{"formula": "glassy (Al2O3)0.78(Y2O3)0.22", "xc": "r2SCAN+rVV10", "remark": "a learned potential made the glass", "harmonic heat capacity (100 K) [J/(g K)]": 0.213, "harmonic heat capacity (150 K) [J/(g K)]": 0.355, "harmonic heat capacity (200 K) [J/(g K)]": 0.477, "harmonic heat capacity (250 K) [J/(g K)]": 0.575, "harmonic heat capacity (300 K) [J/(g K)]": 0.652, "harmonic heat capacity (400 K) [J/(g K)]": 0.756}
{"formula": "CsRbSn2Bi2", "sg": "P3m1, No. 156", "xc": "hybrid DFT (HSE06)", "computed band gap [eV]": 0.20}
{"formula": "amorphous As9S50Se41", "xc": "DFT (r2SCAN)", "remark": "a learned potential made the glass", "static dielectric constant": 6.10}
{"formula": "Ho3Pt2Al4", "sg": "P-6, No. 174", "xc": "DFT (r2SCAN)", "formation energy [eV/atom]": -1.02}
{"formula": "SbSiTe3", "sg": "R-3", "xc": "r2SCAN + SOC", "remark": "The undoped crystal's own electrons and holes change the coefficient by 10 μV/K or more up to 10¹⁸ per cm³ at 600 K and up to 10¹⁹ at 900 K, and the second set's often at heavier doping and lower temperature too. Those values hang on the gap, and on giving electrons and holes the same relaxation time. r2SCAN usually makes a gap too narrow. HSE06 gives these bands a gap of 0.66 eV", "undoped Seebeck coefficient with scattering by density of states (300 K) [μV/K]": -834, "undoped Seebeck coefficient with scattering by density of states (600 K) [μV/K]": -414, "undoped Seebeck coefficient with scattering by density of states (900 K) [μV/K]": -250}
{"formula": "Ba3ScTe5", "sg": "P63/mcm, No. 193", "xc": "HSE06 + SOC", "undoped Seebeck coefficient (a, 300 K) [μV/K]": -45, "undoped Seebeck coefficient (a, 600 K) [μV/K]": -98, "undoped Seebeck coefficient (a, 900 K) [μV/K]": -111, "undoped Seebeck coefficient (c, 300 K) [μV/K]": -1, "undoped Seebeck coefficient (c, 600 K) [μV/K]": 1, "undoped Seebeck coefficient (c, 900 K) [μV/K]": 3}
{"formula": "Sr3ZnPtO6", "sg": "R-3c, No. 167", "case": "n-type carriers", "xc": "r2SCAN + SOC", "remark": "The electrons are so heavy that they may hop rather than move in bands, which the calculation assumes", "Seebeck coefficient at 600 K (doping 1e+18 per cm³) [μV/K]": -872, "Seebeck coefficient at 600 K (doping 1e+19 per cm³) [μV/K]": -673, "Seebeck coefficient at 600 K (doping 1e+20 per cm³) [μV/K]": -475, "Seebeck coefficient at 600 K (doping 1e+21 per cm³) [μV/K]": -276}
{"formula": "Pt3Cu4", "sg": "R-3, No. 148", "xc": "DFT (r2SCAN)", "states at the Fermi level per eV per atom of its element (Pt 5d)": 0.80, "states at the Fermi level per eV per atom of its element (Cu 3d)": 0.33}
{"formula": "V4Rh5Pt4", "sg": "I4/m", "xc": "r2SCAN + SOC", "orbital moments (spins along c, V) [μB]": 0.009, "orbital moments (spins along c, Pt) [μB]": 0.011, "orbital moments (spins along a, V) [μB]": 0.014}
{"formula": "Rh5IrAl6", "sg": "Cmmm, No. 65", "xc": "DFT (r2SCAN)", "reflectance (450 nm) [%]": 42, "reflectance (550 nm) [%]": 44, "reflectance (633 nm) [%]": 47, "reflectance (650 nm) [%]": 48}
{"formula": "ScWTc2", "sg": "Fm-3m, No. 225", "xc": "DFT (r2SCAN)", "remark": "the magnetic order is undecided", "largest atomic moment [μB]": 0.15, "magnetisation [T]": 0.05, "size of the spin polarisation at Fermi level [%]": 6, "lead of parallel spins over the best other order [meV per magnetic atom]": 1}
{"formula": "Ca2B6O11", "sg": "P21/c", "case": "C on O's site, site 4e at 0.11 0.64 0.03", "xc": "r2SCAN with HSE06 band edges", "remark": "further charges may be stable", "transition level above valence band (+2/+1) [eV]": 2.37, "transition level below conduction band (+2/+1) [eV]": 5.15, "transition level above valence band (+1/0) [eV]": 2.55, "transition level below conduction band (+1/0) [eV]": 4.97, "transition level above valence band (0/-1) [eV]": 3.56, "transition level below conduction band (0/-1) [eV]": 3.96}
{"formula": "RuPS", "sg": "P21/c, No. 14", "xc": "DFT (r2SCAN)", "mean on site force constant (Ru) [N/m]": 353, "mean on site force constant (P) [N/m]": 225, "mean on site force constant (S) [N/m]": 252}
{"formula": "Ti6ZnAl5", "sg": "Cmmm, No. 65", "xc": "DFT (r2SCAN)", "formation energy [eV/atom]": -0.41}
{"formula": "Sc2MgFeC", "sg": "P4/mmm", "xc": "DFT (r2SCAN)", "absorption of a small sphere in water (400 to 700 nm) [μm²/μm³]": 18, "absorption of a small sphere in water (700 to 1350 nm) [μm²/μm³]": 7.3}
{"formula": "Ti9Se2(010) [Pbam] on TiP2S6(110) [Fdd2]", "xc": "r2SCAN+rVV10", "remark": "this method failed a lab check: work of separation", "work of separation [J/m²]": 1.97}
{"formula": "Sr2NiPt3Si4", "sg": "P-4m2, No. 115", "xc": "DFT (r2SCAN)", "quadrupole coupling size (Ni) [MHz]": 1.61, "highest NQR line (Ni) [MHz]": 0.803}
{"formula": "Rb2CeTe3", "sg": "C2/m, No. 12", "xc": "hybrid DFT (HSE06)", "computed band gap [eV]": 1.47}
{"formula": "Lu2TiTa2Ru10Sn5", "sg": "I4/mmm", "xc": "DFT (r2SCAN)", "volume [Å³/atom]": 16.2}
{"formula": "NaTa3O8", "sg": "Ibam, No. 72", "case": "F substituting for O (F_O), Wyckoff position 8j (0.01, 0.83, 0), chemical potential limit giving the lowest defect formation energy", "xc": "r2SCAN with HSE06 band edges", "remark": "further charges may be stable", "formation energy with Fermi level at valence band top (charge +1) [eV]": -3.43}
{"formula": "cubic SiAs2", "case": "p-type transport", "xc": "r2SCAN + SOC", "remark": "The undoped crystal's own electrons and holes change the coefficient by 10 μV/K or more up to 10²¹ per cm³ at 300 K, up to 10²¹ at 600 K and up to 10²¹ at 900 K, and the second set's often at heavier doping and lower temperature too. Those values hang on the overlap, and on giving electrons and holes the same relaxation time. r2SCAN can close a real gap. HSE06 gives these bands no gap", "highest power factor over relaxation time (300 K) [×10¹⁰ W/(m K² s)]": 0.59, "highest power factor over relaxation time (600 K) [×10¹⁰ W/(m K² s)]": 1.8, "highest power factor over relaxation time (900 K) [×10¹⁰ W/(m K² s)]": 2.8}
{"formula": "La2Al3Si2", "sg": "C2/m, No. 12", "xc": "DFT (r2SCAN)", "mean Bader charge (La) [e]": 1.22, "mean Bader charge (Al) [e]": 0.20, "mean Bader charge (Si) [e]": -1.52}
{"formula": "Sb4Te3", "sg": "R-3m", "case": "Zr substituting for Sb (6-fold site), 1 in 16", "xc": "DFT (r2SCAN)", "computed gap between filled and empty levels [eV]": 0.000}
{"formula": "AgZnNi2F8", "sg": "C2/m, No. 12", "xc": "r2SCAN+U", "mean phonon frequency (Ag) [cm-1]": 157, "mean phonon frequency (Zn) [cm-1]": 188, "mean phonon frequency (Ni) [cm-1]": 227, "mean phonon frequency (F) [cm-1]": 288}
{"formula": "AuSi2P3", "sg": "Imm2", "xc": "AM05", "computed band gap [eV]": 0.00}
{"formula": "Tl2WO4", "sg": "I-42m", "xc": "MACE-MPA-0 (machine-learned potential)", "lowest optical phonon at the zone centre (negative if imaginary) [cm⁻¹]": 30.43}
{"formula": "Zr3NiC", "sg": "Cmcm, No. 63", "case": "(011) surface plane", "xc": "the study of adsorption in HSE06+D4 (starting from r2SCAN's structures)", "adsorption energy of H by HSE06+D4 [eV]": -1.33, "adsorption energy of OH by HSE06+D4 [eV]": -2.59, "adsorption energy of H less that of OH by HSE06+D4 [eV]": 1.26}
{"formula": "Bi2Po2Se", "sg": "R-3m", "xc": "r2SCAN+rVV10", "electron effective mass [m_e]": 0.06}
{"formula": "LaNi2Sb2", "sg": "I4/mmm, No. 139", "xc": "hybrid DFT (HSE06)", "computed band gap [eV]": 0.00}
{"formula": "C18H14OS2", "sg": "P-1, No. 2", "xc": "r2SCAN+rVV10", "computed least direct gap [eV]": 2.64}
{"formula": "MnP-type ZrTe", "case": "pressurized to 2 GPa", "xc": "HSE12s", "computed band gap [eV]": 0.00}
{"formula": "Sr2HfTiO6", "sg": "I4/m, No. 87", "case": "strained +3% in shear between [001] and [110]", "xc": "DFT (PBEsol)", "remark": "doubtful", "hole mass (harmonic mean over directions) [m_e]": 1.865}